Calculated properties

Ca4YSe5 (I4/mmm, No. 139) | r²SCAN | conventional cell volume: 509.0 Å³ | number of formula units Z: 2 | volume per atom: 25.45 Å³
14H-carborundum | PBE | conventional cell volume (28 atoms): 293.9 Å³
Sc2ZnPb (P4/mmm, No. 123) | PET-OMAD-S (machine-learned potential) | conventional cell volume (4 atoms): 82.64 Å³
Zr4AsC2S (P-6m2, No. 187) | MACE-MPA-0 (machine-learned potential) | conventional cell volume: 127.9 Å³ | number of formula units Z: 1
WMoC2 (Pmm2, No. 25) | PBEsol | conventional cell volume (4 atoms): 41.00 Å³
TaWTe4 (P-6m2, No. 187) | rev-vdW-DF2 | conventional cell volume: 157.1 Å³ | number of atoms in the cell: 6 | volume per atom: 26.18 Å³
Gd8BiAl7O24 (P-1, No. 2) | r²SCAN | conventional cell volume: 445.2 Å³ | number of atoms in the cell: 40
Li8SiGeO8 (Amm2) | SevenNet-0+D3(BJ) (machine-learned potential) | conventional cell volume: 332.4 Å³ | number of formula units Z: 2
C22H24S4 (P-1) | r2SCAN+rVV10 | conventional cell volume (100 atoms): 978.1 Å³
ZrTiPd (I4mm) | MACE-MPA-0 (machine-learned potential) | conventional cell volume (6 atoms): 109.7 Å³ | volume per atom: 18.29 Å³
TaNbW2S4Se4 (P-6m2, No. 187) | GFN1-xTB (tight binding) | conventional cell volume: 208.9 Å³ | number of formula units Z: 1
Al2PSb (R3m, No. 160) | LAK | conventional cell volume (hexagonal axes): 305.4 Å³ | number of formula units Z: 3
ScNbCoZn (P4mm, No. 99) | MACE-MPA-0 (machine-learned potential) | conventional cell volume: 63.77 Å³ | number of formula units Z: 1
Al2Te5 (Cmc21) | rev-vdW-DF2 | conventional cell volume (28 atoms): 908.1 Å³
Zn6ZrO8 (Fm-3m, No. 225) | r²SCAN | conventional cell volume: 642.9 Å³ | number of formula units Z: 4
Cs2Pa(BO3)2 (R-3m) | r²SCAN | conventional cell volume (hexagonal axes, Z = 3): 562.6 Å³
FePdPt (P4mm) | r²SCAN | conventional cell volume (6 atoms): 85.62 Å³ | volume per atom: 14.27 Å³
IrGe2 (Pnnm) | r²SCAN | conventional cell volume: 102.8 Å³ | number of formula units Z: 2
L12 PuAl3 | SCAN+rVV10 (remark: not the ground state) | conventional cell volume: 75.05 Å³ | number of formula units Z: 1
V2CrB6 (P6/mmm) | PBEsol | conventional cell volume (9 atoms): 68.31 Å³ | volume per atom: 7.590 Å³
CdAlBO4 (I-4) | r²SCAN | conventional cell volume (14 atoms): 158.3 Å³ | volume per atom: 11.31 Å³
A15 Mo3Ge | r²SCAN | conventional cell volume: 120.6 Å³ | number of formula units Z: 2
ScIr2In (Fm-3m, No. 225) | PET-OMAD-S (machine-learned potential) | conventional cell volume: 259.8 Å³ | number of formula units Z: 4
Zr3C2N (P-31m, No. 162) | PBEsol | conventional cell volume (12 atoms): 149.0 Å³ | volume per atom: 12.42 Å³
Al2AsP (P21/m) | PBE | conventional cell volume: 183.7 Å³ | number of formula units Z: 2
Hf2Zn3 (Cmcm, No. 63) | PET-OMAD-S (machine-learned potential) | conventional cell volume: 335.0 Å³ | number of formula units Z: 4
defect chalcopyrite cadmium gallium sulfide (I-4, No. 82) | PBEsol | conventional cell volume: 310.0 Å³ | number of atoms in the cell: 14 | volume per atom: 22.14 Å³
CrMn6GaN2 (P4/mmm, No. 123) | r²SCAN | conventional cell volume (Z = 1): 125.7 Å³
α-thorium dicarbide (C2/c, No. 15) | vdW-DF-cx | conventional cell volume (Z = 4): 182.6 Å³
CsCl-type ScIr | r²SCAN | conventional cell volume (2 atoms): 33.12 Å³
LaYLuF3Br6 (Cm) | HSE06+D3(BJ) | conventional cell volume (24 atoms): 677.9 Å³
LaRh2In2B (P4/mmm, No. 123) | SOGGA | conventional cell volume (Z = 1): 109.6 Å³